Simulation summary

Ti₂Nb₂CrN₅ [R3̄m, rhombohedral], ordered R3̄m structure with 29% unlike-atom pairs; PBEsol+DMFT; largest lasting moment of a d shell in the paramagnet 2.005 μB; largest instantaneous moment of a d shell 2.504 μB
FeCo₈ [I4/mmm, tetragonal], ε_[100] = -2%, uniaxial; PBEsol+DMFT; largest lasting moment of a d shell in the paramagnet 1.615 μB; largest instantaneous moment of a d shell 2.309 μB; mass enhancement of the quasiparticles 2.239
SrCr2As2 [I4/mmm], neutral Sr vacancy, 25-atom cell; PBEsol+DMFT (remark: not the ground state); largest lasting moment of a d shell in the paramagnet 3.122 μB; largest instantaneous moment of a d shell 3.486 μB
ZrNb2ReS8 [P3m1], -0.8% biaxial strain in the (0001) plane; PBEsol+DMFT; largest lasting moment of a d shell in the paramagnet 0.277 μB; largest instantaneous moment of a d shell 1.697 μB; mass enhancement of the quasiparticles 1.146
CoCu₅ [P4/mmm, tetragonal]; PBEsol+DMFT; largest lasting moment of a d shell in the paramagnet 1.163 μB; largest instantaneous moment of a d shell 1.668 μB; mass enhancement of the quasiparticles 3.037
RuPtP [F4̄3m, cubic]; PBEsol+DMFT; largest lasting moment of a d shell in the paramagnet 0.057 μB; largest instantaneous moment of a d shell 1.459 μB; mass enhancement of the quasiparticles 1.107
NiAlF₆ [R3̄, rhombohedral]; PBEsol+DMFT; largest lasting moment of a d shell in the paramagnet 2.818 μB; largest instantaneous moment of a d shell 2.846 μB
NiPd₅ [Cmmm, orthorhombic]; PBEsol+DMFT; largest lasting moment of a d shell in the paramagnet 0.838 μB; largest instantaneous moment of a d shell 1.054 μB
Zr3PdNi3Bi4 [Pm]; PBEsol+DMFT; largest lasting moment of a d shell in the paramagnet 0.063 μB; largest instantaneous moment of a d shell 0.978 μB; mass enhancement of the quasiparticles 1.132
HfNbAl₄ [F4̄3m, cubic]; PBEsol+DMFT; largest lasting moment of a d shell in the paramagnet 0.076 μB; largest instantaneous moment of a d shell 1.742 μB; mass enhancement of the quasiparticles 1.041
D022-TiNi₃; PBEsol+DMFT; largest lasting moment of a d shell in the paramagnet 0.090 μB; largest instantaneous moment of a d shell 1.615 μB; mass enhancement of the quasiparticles 1.414
Hf₂CrN₃ [Immm, orthorhombic], (001)-plane biaxial strain: +0.75%; PBEsol+DMFT; largest lasting moment of a d shell in the paramagnet 2.447 μB; largest instantaneous moment of a d shell 2.856 μB
CoPt₂Cu₅ [I4/mmm, tetragonal]; PBEsol+DMFT; largest lasting moment of a d shell in the paramagnet 1.690 μB; largest instantaneous moment of a d shell 1.860 μB
ScNb₂O₆ [P1̄, triclinic]; PBEsol+DMFT; largest lasting moment of a d shell in the paramagnet 0.292 μB; largest instantaneous moment of a d shell 1.438 μB; mass enhancement of the quasiparticles 1.278
VWTaO₆ [P4₂nm, tetragonal]; PBEsol+DMFT (remark: not the ground state); largest lasting moment of a d shell in the paramagnet 2.741 μB; largest instantaneous moment of a d shell 2.908 μB
NbCo₅ [P6̄2m, hexagonal], cell parameters taken from MnCo₅; PBEsol+DMFT; largest lasting moment of a d shell in the paramagnet 0.298 μB; largest instantaneous moment of a d shell 1.722 μB; mass enhancement of the quasiparticles 1.536